Computed values

Ag6Cu3AlIn2 (C2/m) | r2SCAN | density of states within about 0.4 eV of the Fermi level 0.279 states/eV per atom
hexagonal yttrium aluminum carbide (YAl₃C₃) (P6₃/mmc, #194) | G0W0 with spin-orbit coupling | calculated band gap 0.67 eV
trigonal tungsten aluminum silicide (WAlSi) (P3₂12, #153) | r2SCAN | states at the Fermi level 0.49 per eV per atom
beta-NaFeO2-type cadmium germanium nitride | r²SCAN+rVV10 | density 6.80 g/cm³ | energy above competing phases -26 meV/atom | cohesive energy 3.91 eV/atom
tetragonal strontium calcium palladium antimonide (Sr₂CaPd₃Sb₄) (P-4m2, #115), neutral antisite Pd on the Sb sublattice (site 2 of 3), 30-atom host supercell, chemical potentials taken from the elemental phases | HSE06 (remark: doubtful: it includes the strain energy of another functional's geometry) | formation energy 0.24 eV
monoclinic cesium barium niobium oxide (CsBaNbO₄) (P2₁/m, #11) | r²SCAN+rVV10 shifted to the HSE06 gap | refractive index at 589 nm (along b) 1.75 | refractive index at 589 nm (perpendicular to the ab plane) 1.76 | refractive index at 589 nm (along a) 1.81
rhombohedral ordered Cd₀.₄Zn₀.₆S₀.₈Te₀.₂ (R3m, #160) | PBEsol | shear modulus (Hill average) 19.12 GPa | Young's modulus (Hill average) 52.00 GPa | elastic constant C11 89.31 GPa | elastic constant C12 47.12 GPa | elastic constant C13 41.41 GPa | elastic constant C33 121.1 GPa
monoclinic vanadium tin selenide (VSnSe₄) (C2/m, #12), at the lattice parameters of VPtSe₄ | rev-vdW-DF2 | calculated band gap 0.00 eV
HfTiAg10 (I4/mmm) | r2SCAN | volume 17.6 Å³/atom
tetragonal strontium zinc indium germanide (Sr₂Zn₄InGe₃) (P-4m2, #115) | r2SCAN | plasma frequency 4.29 eV | rms Fermi velocity 8.49 ×10⁵ m/s | resistivity times mean free path 25.8 ×10⁻¹⁶ Ω m² | lowest plasma frequency 1.24 eV | highest plasma frequency 5.18 eV | resistivity times mean free path along best axis 18.1 ×10⁻¹⁶ Ω m²
monoclinic Na₂Li₄AcScP₄ (C2/m, #12) | HSE06 | formation energy -0.94 eV/atom
rhombohedral Sc₄Ni₂PtZn intermetallic (R-3m, #166) | r2SCAN | states at Fermi level with spin-orbit coupling 0.58 per eV per atom | cohesive energy with spin-orbit coupling 4.63 eV/atom
tetragonal Au₂AlBO₄ (I-4, #82) | PBEsol+D3(BJ) (remark: doubtful: it includes the strain energy of another functional's geometry) | formation energy -1.39 eV/atom
orthorhombic zirconium copper phosphide (ZrCu₂P₂) (Cmcm, #63) | r2SCAN | interband ε2 (3 eV) 17 | interband ε2 (5 eV) 9.4
tetragonal ErMo(CN)₈·4H₂O (P4/nmm, #129) | HSE06 (remark: 4f levels left out) | calculated least direct gap 2.40 eV
monoclinic calcium protactinium phosphide (Ca₂PaP₃) (C2/m, #12) | r2SCAN | electron mass (along [101]) 0.50 m_e | electron mass (along b) 0.73 m_e | electron mass (at 2° from [10−1]) 1.6 m_e
TaMoO4 (I41md) | r²SCAN+U | mean phonon frequency (Ta) 161 cm-1 | mean phonon frequency (Mo) 232 cm-1 | mean phonon frequency (O) 437 cm-1
8H-zinc sulfide (P6₃mc, #186), n-type carriers | r²SCAN + SOC | Seebeck coefficient at 900 K (doping 1e+18 per cm³) -440 μV/K | Seebeck coefficient at 900 K (doping 1e+19 per cm³) -250 μV/K | Seebeck coefficient at 900 K (doping 1e+20 per cm³) -94 μV/K
monoclinic copper vanadium oxide (CuVO₃) (Cm, #8) | r2SCAN | elastic constant (C11) 43.2 GPa | elastic constant (C12) 16.4 GPa | elastic constant (C13) 1.2 GPa | elastic constant (C22) 125 GPa | elastic constant (C23) 8.9 GPa | elastic constant (C33) 16.9 GPa
orthorhombic ordered In₀.₅Al₀.₅N (Pna2₁, #33) | DD-r²SCANH with spin-orbit coupling | excess of the least direct gap over the band gap by DD-r2SCANH 0.00 eV
Cu2FeSe4 (Imma) | r2SCAN | plasma frequency 2.19 eV | rms Fermi velocity 2.89 ×10⁵ m/s | resistivity times mean free path 31.1 ×10⁻¹⁶ Ω m² | lowest plasma frequency 2.00 eV | highest plasma frequency 2.37 eV | resistivity times mean free path along best axis 28.5 ×10⁻¹⁶ Ω m²
Hf4InGaC2 (R-3m) | r2SCAN | formation energy -0.83 eV/atom
orthorhombic ruthenium indium phosphide (Ru₂InP) (Pmmn, #59) | r2SCAN | mean Bader basin volume (Ru) 16.4 Å³ | mean Bader basin volume (In) 18.5 Å³ | mean Bader basin volume (P) 12.4 Å³
PbHg2O4 (C2/m) | AFQMC on cohesion (against r²SCAN) | correction by AFQMC to the cohesive energy 0.08 eV per atom
rhombohedral yttrium scandium aluminum nitride (YSc₂AlN₄) (R-3m, #166) | r2SCAN | lowest optical phonon at the zone centre (negative if imaginary) 136.4 cm⁻¹
orthorhombic iron indium zirconium selenide (FeInZrSe₃) (Cmcm, #63) | r2SCAN | electrons per atom (filled shells, Fe 3d) 6.6 | band centre from the Fermi level (filled shells, Fe 3d) -3.01 eV | electrons per atom (filled shells, In 5s) 1.8 | band centre from the Fermi level (filled shells, In 5s) -3.94 eV | electrons per atom (filled shells, In 5p) 1.0 | electrons per atom (filled shells, Zr 4d) 2.9
monoclinic HZO(001) [ferroelectric hafnia (100)] on a silica(001) [P4₁2₁2] substrate | r²SCAN+rVV10 with HSE06 band edges | valence offset (film less substrate) 1.61 eV | conduction offset (film less substrate) -0.23 eV
orthorhombic CrNi₂Pt₃ intermetallic (Cmmm, #65) | r2SCAN | states at Fermi level with spin-orbit coupling 0.99 per eV per atom | cohesive energy with spin-orbit coupling 4.90 eV/atom
tetragonal ScZn₂Al intermetallic (P4/mmm, #123) | r2SCAN | width of hyperbolic range 0.00 eV | mean interband ε2 from 800 to 2500 nm 24
monoclinic magnesium dititanate (C2/c, #15) | r2SCAN | elastic constant (C46) 10.9 GPa
tetragonal francium hafnium sulfide (Fr₄HfS₄) (I-42m, #121) | r²SCAN+rVV10 | energy above hull 8 meV/atom | density 5.57 g/cm³ | formation energy with spin-orbit coupling -1.548 eV/atom
titanium dioxide (101) [I4₁/amd]/orthorhombic osmium diphosphide (001) junction | r²SCAN+rVV10 | work of separation 1.28 J/m² | shortest distance across 1.66 Å | interface dipole -0.150 eV